{"formula": "Mo2ZnO4", "sg": "Fd-3m", "xc": "PBEsol+DMFT", "largest persistent d-electron local moment in the paramagnet [Bohr magnetons]": 0.467, "largest instantaneous d-electron local moment [Bohr magnetons]": 1.786}
{"formula": "Sc2 Sn1 Te4", "sg": "C2/m, #12", "xc": "r2SCAN+SOC", "remark": "The undoped crystal's own electrons and holes change the coefficient by 10 μV/K or more up to 10¹⁹ per cm³ at 300 K, up to 10²⁰ at 600 K and up to 10²⁰ at 900 K, and the second set's often at heavier doping and lower temperature too. Those values, of which some even have their sign reversed, hang on the gap, and on giving electrons and holes the same relaxation time. r2SCAN usually makes a gap too narrow. HSE06 gives these bands a gap of 0.27 eV", "thermopower S (undoped, T = 300 K) [μV K⁻¹]": -76, "thermopower S (undoped, T = 600 K) [μV K⁻¹]": -62, "thermopower S (undoped, T = 900 K) [μV K⁻¹]": -45}
{"formula": "Al4 Mg5 Pd4", "sg": "I4/m, #87", "xc": "r²SCAN", "unscreened plasma frequency [eV]": 4.31, "√⟨v_F²⟩ [×10⁵ m/s]": 7.44, "ρ_0λ product [×10⁻¹⁶ Ω m²]": 20.8, "minimum plasma energy ħω_p [eV]": 3.60, "maximum plasma frequency [eV]": 5.46, "ρ × λ (best axis) [×10⁻¹⁶ Ω m²]": 13.6}
{"formula": "B2 C2 Li1 Na1", "sg": "P6_3/mmc, #194", "xc": "r²SCAN", "calculated density [g/cc]": 2.46, "E_hull (compound itself excluded from the hull) [meV atom⁻¹]": 18, "E_coh [eV per atom]": 5.32}